Simulation summary

Compound & Symmetry & System & Theory & Median free path of the heat carriers [nm] & v$_{median}$ of heat-carrying phonons [km s⁻¹] & Median τ of heat-carrying phonons [ps] \\
\hline
calcium molybdenum oxide Ca$_3$MoO$_6$ & No. 148 & evaluated at temperature T = 600 K & r2SCAN & 22 & 3.4 & 5.9 \\